DFT results

Task: estimate the DFT-r2SCAN result for Sc6CN2S3 in C2/m.
Answer: volume-specific absorption cross-section σ_abs/V of a small sphere in H₂O (400–700 nm) 10 μm²/μm³ and volume-specific absorption cross-section σ_abs/V of a small sphere in H₂O (700–1350 nm) 18 μm²/μm³

Task: estimate the DFT-r2SCAN result for ordered Sr0.5Ca0.5Pt5 in Pmmm.
Answer: volume-specific absorption cross-section σ_abs/V of a small sphere in H₂O (400–700 nm) 16 μm²/μm³ and volume-specific absorption cross-section σ_abs/V of a small sphere in H₂O (700–1350 nm) 3.9 μm²/μm³

Q: What does DFT-r2SCAN give for Tb2Ru3Si5 in Ibam?
A: The volume-specific absorption cross-section σ_abs/V of a small sphere in H₂O (400–700 nm) is 12 μm²/μm³ and the volume-specific absorption cross-section σ_abs/V of a small sphere in H₂O (700–1350 nm) is 4.9 μm²/μm³.

Q: What does DFT-r2SCAN give for Sr2NiZn6Ga in R-3m?
A: The volume-specific absorption cross-section σ_abs/V of a small sphere in H₂O (400–700 nm) is 17 μm²/μm³ and the volume-specific absorption cross-section σ_abs/V of a small sphere in H₂O (700–1350 nm) is 5.0 μm²/μm³.

Q: What does DFT-r2SCAN give for Ba2Pt3ZnGa4 in P-4m2?
A: The volume-specific absorption cross-section σ_abs/V of a small sphere in H₂O (400–700 nm) is 24 μm²/μm³ and the volume-specific absorption cross-section σ_abs/V of a small sphere in H₂O (700–1350 nm) is 5.4 μm²/μm³.

Q: What does DFT-r2SCAN give for Fe6NiPt in Cmmm?
A: The volume-specific absorption cross-section σ_abs/V of a small sphere in H₂O (400–700 nm) is 17 μm²/μm³ and the volume-specific absorption cross-section σ_abs/V of a small sphere in H₂O (700–1350 nm) is 4.6 μm²/μm³.

Q: What does DFT-r2SCAN give for Ta2Ni2Ga in Cmmm?
A: The volume-specific absorption cross-section σ_abs/V of a small sphere in H₂O (400–700 nm) is 12 μm²/μm³ and the volume-specific absorption cross-section σ_abs/V of a small sphere in H₂O (700–1350 nm) is 4.7 μm²/μm³.

Q: What does DFT-r2SCAN give for ordered Hf1.5Ti0.5Zn in P4mm?
A: The volume-specific absorption cross-section σ_abs/V of a small sphere in H₂O (400–700 nm) is 12 μm²/μm³ and the volume-specific absorption cross-section σ_abs/V of a small sphere in H₂O (700–1350 nm) is 5.1 μm²/μm³.

Q: What does DFT-r2SCAN give for Ca3CuZn3 in C2/m?
A: The volume-specific absorption cross-section σ_abs/V of a small sphere in H₂O (400–700 nm) is 34 μm²/μm³ and the volume-specific absorption cross-section σ_abs/V of a small sphere in H₂O (700–1350 nm) is 4.1 μm²/μm³.

Q: What does r²SCAN+rVV10 give for Ac2Rh in R-3m?
A: The volume-specific absorption cross-section σ_abs/V of a small sphere in H₂O (400–700 nm) is 16 μm²/μm³ and the volume-specific absorption cross-section σ_abs/V of a small sphere in H₂O (700–1350 nm) is 6.4 μm²/μm³.

Q: What does DFT-r2SCAN give for La8Rh3IrAu4 in R-3m?
A: The volume-specific absorption cross-section σ_abs/V of a small sphere in H₂O (400–700 nm) is 18 μm²/μm³ and the volume-specific absorption cross-section σ_abs/V of a small sphere in H₂O (700–1350 nm) is 5.0 μm²/μm³.

Task: estimate the DFT-r2SCAN result for Sc2CoZn3 in R-3m.
Answer: volume-specific absorption cross-section σ_abs/V of a small sphere in H₂O (400–700 nm) 20 μm²/μm³ and volume-specific absorption cross-section σ_abs/V of a small sphere in H₂O (700–1350 nm) 5.5 μm²/μm³